Formula, Symmetry, System, Method, Remark, Result
NdSb₅O₁₂, R3̄m, "(0001) facet, on: cation", r²SCAN, with the H2O split, adsorption energy of H2O on a metal or metalloid ion -0.77 eV; adsorption energy of H2O on a metal or metalloid ion less that of NH3 -0.05 eV
Ni₂₉Ir₂O₃₂, R3̄m, "(011̄8) facet, on: cation", r²SCAN+U, -, adsorption energy of H2O on a metal or metalloid ion -1.07 eV; adsorption energy of NH3 on a metal or metalloid ion -1.66 eV; adsorption energy of H2O on a metal or metalloid ion less that of NH3 0.59 eV